| crystal | symmetry | system | theory | result |
|---|---|---|---|---|
| Hf2VAuC | P4/mmm, no. 123 | neutral v_V, 30 atoms/cell | PBEsol+DMFT | largest persistent d-electron local moment in the paramagnet 1.279 μ_B; max. d-shell μ_inst 2.140 μ_B |
| MnFe3Si4 | R3, no. 146 | - | PBEsol+DMFT | largest persistent d-electron local moment in the paramagnet 0.547 μ_B; max. d-shell μ_inst 1.878 μ_B; quasiparticle mass enhancement factor m*/mb 1.492 |
| PbSe2 | I4/mcm | V substituting for Pb, 12.5% V | PBEsol+DMFT | largest persistent d-electron local moment in the paramagnet 2.975 μ_B; max. d-shell μ_inst 3.157 μ_B |
| Sc3CoIn2 | P4/mmm, no. 123 | - | PBEsol+DMFT | largest persistent d-electron local moment in the paramagnet 0.429 μ_B; max. d-shell μ_inst 1.484 μ_B; quasiparticle mass enhancement factor m*/mb 1.272 |
| MnC2N2S2 | P-1, no. 2 | neutral N_C, 28 atoms/cell | PBEsol+DMFT | largest persistent d-electron local moment in the paramagnet 4.768 μ_B; max. d-shell μ_inst 4.793 μ_B |
| NbMoWReSe8 | Pmm2, no. 25 | - | PBEsol+DMFT | largest persistent d-electron local moment in the paramagnet 0.139 μ_B; max. d-shell μ_inst 1.765 μ_B; quasiparticle mass enhancement factor m*/mb 1.045 |
| La2Ir3NiAs2P2 | P-4m2, no. 115 | 1/1 superlattice | PBEsol+DMFT | largest persistent d-electron local moment in the paramagnet 0.100 μ_B; max. d-shell μ_inst 0.995 μ_B; quasiparticle mass enhancement factor m*/mb 1.084 |
| CsCl-type iron monoaluminide | - | - | PBEsol+DMFT | largest persistent d-electron local moment in the paramagnet 0.571 μ_B; max. d-shell μ_inst 1.725 μ_B |
| alpha-cobalt | P6_3/mmc, no. 194 | uniaxial [1-100] strain of -2.4%, laterally clamped | PBEsol+DMFT | largest persistent d-electron local moment in the paramagnet 0.585 μ_B; max. d-shell μ_inst 1.563 μ_B; quasiparticle mass enhancement factor m*/mb 1.917 |
| Zr2MoPd | P4/mmm | - | PBEsol+DMFT | largest persistent d-electron local moment in the paramagnet 0.119 μ_B; max. d-shell μ_inst 1.730 μ_B; quasiparticle mass enhancement factor m*/mb 1.062 |
| MoRuCo | P6_3/mmc, no. 194 | - | PBEsol+DMFT | largest persistent d-electron local moment in the paramagnet 0.147 μ_B; max. d-shell μ_inst 1.774 μ_B; quasiparticle mass enhancement factor m*/mb 1.257 |
| Cu3Au-type VPt3 | - | +1% uniaxial deformation along [111] | PBEsol+DMFT | largest persistent d-electron local moment in the paramagnet 1.365 μ_B; max. d-shell μ_inst 2.224 μ_B; quasiparticle mass enhancement factor m*/mb 2.092 |
| Cu2PbS2Te | Imm2 | at 1 GPa | PBEsol+DMFT | largest persistent d-electron local moment in the paramagnet 0.020 μ_B; max. d-shell μ_inst 0.438 μ_B; quasiparticle mass enhancement factor m*/mb 1.009 |
| MnCo2Sn | P4/mmm, no. 123 | Ge_Sn, doped with 25% germanium | PBEsol+DMFT | largest persistent d-electron local moment in the paramagnet 3.481 μ_B; max. d-shell μ_inst 3.643 μ_B |
| WCo4Cu | F-43m | - | PBEsol+DMFT | largest persistent d-electron local moment in the paramagnet 0.252 μ_B; max. d-shell μ_inst 1.458 μ_B; quasiparticle mass enhancement factor m*/mb 1.470 |
| Ti4Co2AuIn4 | P2/m, no. 10 | - | PBEsol+DMFT | largest persistent d-electron local moment in the paramagnet 0.210 μ_B; max. d-shell μ_inst 1.654 μ_B; quasiparticle mass enhancement factor m*/mb 1.236 |